Within r2SCAN+U, O$_{4}$Se$_{2}$SrV$_{2}$ [P$\bar{1}$, no. 2] is found to have a unit cell volume (36 atoms) of 650.2 Å³ and a volume per atom of 18.06 Å³.
Within r2SCAN+rVV10, BaGe [Pnma, no. 62] is found to have a unit cell volume of 255.9 Å³ and a number of atoms in the cell of 8.
SSe$_{3}$Zr$_{8}$ [Imm2, no. 44] was studied in HSEsol, where its unit cell volume equals 498.5 Å³ and its number of atoms in the cell equals 24.
Mo [Fddd, no. 70] was studied in HSE06, where its unit cell volume (8 atoms) equals 125.5 Å³.
Within LDA, SbSe$_{3}$Tl$_{3}$ [R3m, no. 160] is found to have a unit cell volume (hexagonal axes) of 591.6 Å³ and a number of formula units Z of 3.
half-Heusler LiMgN was studied in PBE, where its unit cell volume equals 125.7 Å³ and its number of atoms in the cell equals 12.
K$_{4}$Nb$_{3}$S$_{12}$Ta [R3m, no. 160] was studied in PBEsol, where its unit cell volume (hexagonal axes) equals 1369 Å³, its number of atoms in the cell equals 60 and its volume per atom equals 22.81 Å³.
CuGa$_{5}$Hf [P4/mmm, no. 123] was studied in r²SCAN, where its unit cell volume (7 atoms) equals 116.1 Å³.
Within r2SCAN+rVV10, InNa$_{5}$Se$_{4}$ [Pbca, no. 61] is found to have a unit cell volume of 2287 Å³ and a number of formula units Z of 8.
IrLiS$_{2}$ [P$\bar{3}$m1, no. 164] was studied in r²SCAN, where its unit cell volume equals 63.64 Å³ and its number of formula units Z equals 1.
CaO$_{6}$PtSr$_{3}$ [R$\bar{3}$c, no. 167] was studied in MACE-MPA-0 (machine-learned potential), where its unit cell volume (hexagonal axes, Z = 6) equals 972.5 Å³.
Within r2SCAN+D3, Cr$_{2}$MgO$_{4}$ [Cmcm, no. 63] is found to have a unit cell volume of 258.2 Å³ and a number of formula units Z of 4.